{"formula": "LiRbHgTe", "sg": "F-43m", "xc": "DFT-PBEsol", "index of refraction at 193 nm": 1.382, "k (193 nm)": 1.800, "directionally averaged long-wavelength refractive index": 2.949, "birefringence (n_e − n_o)": 0.000}
{"formula": "Li₂Se₂AsPS₂", "sg": "Pm, no. 6", "case": "3:3 superlattice", "xc": "DFT (LDA)", "index of refraction at 193 nm": 2.214, "k (193 nm)": 2.068}